DFT results

formula	symmetry	case	functional	optical dielectric constant (AMSET input)
MgZnTeS	R3m, #160	-	perturbation theory (r2SCAN)	5.6
AcAs	Fm-3m, #225	temperature: 300, bands: hse06, carriers: electrons, doping: 19	perturbation theory (r2SCAN)	13.9
Bi2MgTe4	R-3m, #166	-	perturbation theory (r2SCAN)	15.9
CuCdAlTe3	C2221	temperature: 600, bands: hse06, carriers: electrons, doping: 19	perturbation theory (r2SCAN)	8.3
MgHg3As16	P1, #1	temperature: 600, bands: hse06, carriers: holes, doping: 19	perturbation theory (r2SCAN)	14.3
CdZnSb3As	P21/c, #14	-	perturbation theory (r2SCAN)	13.3
chalcopyrite MgSiAs2	I-42d	-	perturbation theory (r2SCAN)	8.7
InAlSb2	I-42d, #122	-	perturbation theory (r2SCAN)	12.2
LiTlTe2	I-42d, #122	temperature: 600, bands: hse06, carriers: holes, doping: 19	perturbation theory (r2SCAN)	8.7
Cu2InGaTeS3	P1, #1	temperature: 600, bands: hse06, carriers: holes, doping: 19	perturbation theory (r2SCAN)	9.1